Calculated properties

[r²SCAN+rVV10] monoclinic Li4CrO2F3 (P2_1/m, no. 11): volume of the conventional unit cell (20 atoms) = 164.6 Å³
[GGA-PBEsol] hexagonal WN (P6_3/mmc, no. 194): volume of the conventional unit cell = 39.71 Å³, number of atoms in the cell = 4, volume per atom = 9.928 Å³
[optB86b-vdW] AlB2-type MoB2: volume of the conventional unit cell (3 atoms) = 26.32 Å³
[r²SCAN] Y3CuTe5 (Pbam): volume of the conventional unit cell (Z = 4) = 1228 Å³, volume per atom = 34.11 Å³